{"compound": "BaCdPF", "space_group": "P4/nmm", "system": "(201)-oriented surface", "method": "r2SCAN meta-GGA", "surface energy [J/m²]": 0.70}
{"compound": "FeCo5Ga4", "space_group": "P4/mmm", "system": "(110)-oriented surface, 6.0 Å thin film", "method": "PET-OMat-S (machine-learned potential)", "surface energy [J/m²]": 1.57}
{"compound": "Co3Ga2", "space_group": "R-3m", "system": "(0001) surface", "method": "r2SCAN meta-GGA", "surface energy [J/m²]": 1.38}
{"compound": "MgAlIrS4", "space_group": "Imma", "system": "(110)-oriented surface", "method": "r2SCAN meta-GGA", "surface energy [J/m²]": 0.82}
{"compound": "BiSbTe3", "space_group": "C2/m", "system": "(40-1)-oriented surface", "method": "r2SCAN+rVV10", "surface energy [J/m²]": 0.29}
{"compound": "Na3GeTe3", "space_group": "P21/c", "system": "(011)-oriented surface", "method": "r2SCAN meta-GGA", "surface energy [J/m²]": 0.22}
{"compound": "CuInSeS", "space_group": "Cc", "system": "(010)-oriented surface, top layer CuS, then In", "method": "r2SCAN meta-GGA", "surface energy [J/m²]": 0.47}
{"compound": "barium thiocyanate (Ba(SCN)2)", "space_group": "C2/c", "system": "(001)-oriented surface", "method": "r2SCAN meta-GGA", "surface energy [J/m²]": 0.20}
{"compound": "LaSc8Mg23", "space_group": "P4/mmm", "system": "(110)-oriented surface", "method": "r2SCAN meta-GGA", "surface energy [J/m²]": 1.02}
{"compound": "strontium digermanide (SrGe2)", "space_group": "I41/amd", "system": "(213)-oriented surface", "method": "r2SCAN meta-GGA", "surface energy [J/m²]": 0.58}
{"compound": "Hf2ZrNbN3", "space_group": "R3m", "system": "(11-20)-oriented surface, 6.3 Å thin film", "method": "DFT (PBEsol)", "surface energy [J/m²]": 2.44}
{"compound": "Cs3HTe2", "space_group": "P21/c", "system": "(101)-oriented surface", "method": "r2SCAN+rVV10", "surface energy [J/m²]": 0.24}
{"compound": "IrRh", "space_group": "Pmmn", "system": "(100) surface, 12.1 Å film", "method": "HSE06 hybrid DFT", "remark": "doubtful: it includes the strain energy of another functional's geometry", "surface energy [J/m²]": 3.04}
{"compound": "AgCuTa2O6", "space_group": "C2/m", "system": "(11-1)-oriented surface", "method": "r2SCAN meta-GGA", "remark": "perhaps lowered by a distortion", "surface energy [J/m²]": 0.75}
{"compound": "BiGeTe3", "space_group": "P-31m", "system": "(10-12) surface, ending in Te over BiGe, Te, Te and Te", "method": "r2SCAN+rVV10", "surface energy [J/m²]": 0.41}
{"compound": "LaCuW2O8", "space_group": "P-1", "system": "(10-1)-oriented surface, top layer O, then O", "method": "r2SCAN meta-GGA", "surface energy [J/m²]": 0.54}
{"compound": "SiO(SeO3)", "space_group": "C2/m", "system": "(100)-oriented surface", "method": "r2SCAN+rVV10", "surface energy [J/m²]": 0.41}
{"compound": "CaBeO2", "space_group": "I-42d", "system": "(110)-oriented surface", "method": "r2SCAN meta-GGA", "surface energy [J/m²]": 0.64}
{"compound": "HfNb2Ga2", "space_group": "P4/mbm", "system": "(100)-oriented surface, 17.5 Å thin film", "method": "HISS", "remark": "doubtful: it includes the strain energy of another functional's geometry", "surface energy [J/m²]": 2.82}
{"compound": "hexagonal diamond Si", "space_group": "P63/mmc", "system": "(10-10) surface", "method": "r2SCAN meta-GGA", "surface energy [J/m²]": 1.36, "lab value": "Si (Fd-3m): surface energy = 1.23 J/m² ({111} implied)"}
{"compound": "CeNi2Ge2", "space_group": "I4/mmm", "system": "(100)-oriented surface, 4.1 Å thin film", "method": "DFT (PBEsol)", "surface energy [J/m²]": 1.53}
{"compound": "ordered Mg0.5Cd0.25Zn0.25S", "space_group": "Pmn21", "system": "(010)-oriented surface", "method": "r2SCAN meta-GGA", "surface energy [J/m²]": 0.47}
{"compound": "Ti4Ga2AlGe5", "space_group": "I-4m2", "system": "(116)-oriented surface", "method": "DFT (PBEsol)", "surface energy [J/m²]": 1.54}
{"compound": "Nb12RhGe3", "space_group": "Fm-3", "system": "(210) surface", "method": "r2SCAN meta-GGA", "surface energy [J/m²]": 2.27}